1. Pb3Zn2Te5 in #166: PBEsol volume of the unit cell (hexagonal axes) 863.4 Å³, number of atoms in the cell 30, volume per atom 28.78 Å³
2. NaYMn6O8 in #146: PBE+U volume of the unit cell (hexagonal axes) 620.6 Å³, number of atoms in the cell 48, volume per atom 12.93 Å³
3. InAlAsSb in #17: rev-vdW-DF2 volume of the unit cell (8 atoms) 233.5 Å³
4. YAl in Pm-3m: LDA volume of the unit cell (2 atoms) 43.92 Å³
5. MgPt4Sn7 in P-43m: r²SCAN volume of the unit cell 265.0 Å³, number of atoms in the cell 12, volume per atom 22.08 Å³
6. C14H8O2 in #14: r²SCAN+D3(BJ) volume of the unit cell 450.8 Å³, number of formula units Z 2
7. WTe2 in #160: HSE06+D3 volume of the unit cell (hexagonal axes) 209.1 Å³, number of formula units Z 3, volume per atom 23.23 Å³
8. Rh2AgZn3 in #123: r²SCAN volume of the unit cell (6 atoms) 84.00 Å³
9. Ti7V2Sn2C7N in #156: r²SCAN volume of the unit cell (19 atoms) 218.7 Å³
10. kesterite Cu2ZnSnS4: r²SCAN volume of the unit cell 317.0 Å³, number of formula units Z 2, volume per atom 19.81 Å³
11. Ti3Se4 in P63/m: PBEsol volume of the unit cell 290.4 Å³, number of atoms in the cell 14
12. SrP2 in #14: r²SCAN volume of the unit cell 441.4 Å³, number of formula units Z 6
13. In5GaN2As4 in #8: PBEsol volume of the unit cell 540.0 Å³, number of formula units Z 2, volume per atom 22.50 Å³
14. CaScAuB3C3Bi in #146: r²SCANh volume of the unit cell (hexagonal axes) 477.3 Å³, number of formula units Z 3, volume per atom 15.91 Å³
15. Au2In2Sn in P3m1: PBEsol volume of the unit cell (5 atoms) 118.9 Å³, volume per atom 23.78 Å³
16. Pb2BrI3 in #156: SevenNet-l3i5+D3(BJ) (machine-learned potential) volume of the unit cell (6 atoms) 242.3 Å³
17. SbTeI in P3m1: r²SCAN+rVV10 volume of the unit cell 109.1 Å³, number of atoms in the cell 3, volume per atom 36.38 Å³
18. Sc3Ru2Rh in P-3m1: PET-OMAD-S (machine-learned potential) volume of the unit cell (Z = 1) 95.44 Å³
19. YAuSCl2 in Pnma: r²SCAN volume of the unit cell (Z = 4) 486.8 Å³
20. BaSiF6 in #166: r²SCAN volume of the unit cell (hexagonal axes, Z = 3) 313.4 Å³
21. Fe3Ge2Sb in #191: r²SCAN volume of the unit cell (Z = 1) 95.10 Å³, volume per atom 15.85 Å³
22. VCd3Ga3 in #166: GAM volume of the unit cell (hexagonal axes) 418.2 Å³, number of atoms in the cell 21
23. Sc2AlN3 in C2/m: MACE-MPA-0 (machine-learned potential) volume of the unit cell 253.5 Å³, number of formula units Z 4
24. BaMg2Bi2 in I4/mmm: r²SCAN volume of the unit cell (Z = 2) 326.2 Å³
25. LaAuO3 in R-3c: SevenNet-l3i5 (machine-learned potential) volume of the unit cell (hexagonal axes) 427.7 Å³, number of atoms in the cell 30
26. MgGa2Te3Se in P1: r²SCAN+rVV10 volume of the unit cell (Z = 1) 211.4 Å³
27. Y2C electride in R-3m: PBE volume of the unit cell (hexagonal axes) 207.3 Å³, number of formula units Z 3
28. Ni14O15 in #87: r²SCAN volume of the unit cell (Z = 2) 530.7 Å³
29. BiI in F-43m: rev-vdW-DF2 volume of the unit cell 419.4 Å³, number of formula units Z 4, volume per atom 52.43 Å³
30. ZrCuGa in #216: r²SCAN volume of the unit cell (Z = 4) 211.3 Å³
31. Sr3B2S6 in #15: r²SCAN+rVV10 volume of the unit cell (Z = 4) 1011 Å³
32. Pr2CoNiC2 in #141: r²SCAN volume of the unit cell 810.2 Å³, number of atoms in the cell 48, volume per atom 16.88 Å³